First-principles data

compound  symmetry  functional  result
Zn5Te4Se  P3m1  r2SCAN and r2SCAN+rVV10  high-frequency dielectric constant 7.45; vibrational part of the static dielectric constant 2.58; optical refractive index 2.73; birefringence 0.037; sub-bandgap reflectance 0.215; electronic polarizability αe 43.9 Å³ per formula unit
Al10Ge2O19  Cmc21, #36  r²SCAN  elastic constant C11 334 GPa; elastic constant C12 103 GPa; elastic constant C13 142 GPa; elastic constant C22 233 GPa; elastic constant C23 83.6 GPa; elastic constant C33 238 GPa
potassium lead iridium oxide K3PbIrO6  R-3c, #167  r²SCAN  Néel temperature TN 64 K; magnetic transition temperature (MFA) 175 K; Curie–Weiss temperature -173 K; spin-wave bandwidth 48 meV; maximum spin-wave velocity 41 km s⁻¹; magnon velocity (minimum) 8.3 km s⁻¹
strontium cobalt nitride Sr5Co2N4  P4/ncc, #130  r²SCAN  bulk modulus B 58 GPa